Calculated properties

When orthorhombic silicon disulfide (Ibam, No. 72) (ε<sub>biax</sub> = +1.2% in the (100) plane) is calculated with PBE+D3(BJ), the modulus of rigidity (Hill average) is 7.63 GPa, the Young's modulus (Voigt–Reuss–Hill average) is 19.78 GPa, the strain energy is 1.294 meV atom⁻¹, the mean in-plane stress σ<sub>∥</sub> (positive = tensile) is 0.864 GPa and the isotropic Poisson ratio (VRH) is 0.296.
We ran PBE on CoAuAg2 (Pmm2) and found that its atomic volume is 16.3 Å^3/atom.